Task: estimate the r2SCAN result for F₅HgRa in #71.
Answer: density of states at the Fermi level 0.24 per eV per atom

Q: What does r2SCAN give for LaMn₄Si₄Y₃ in #99?
A: The density of states at the Fermi level is 0.42 per eV per atom.